Computed values

Formula & Space group & Functional & Result \\
\hline
cubic trihafnium tetranitride & - & BLYP & ΔH$_f$ -1.44 eV/atom \\
CuNbO4 & C2/m & r2SCAN & average volume per atom 11.8 Å³ per atom \\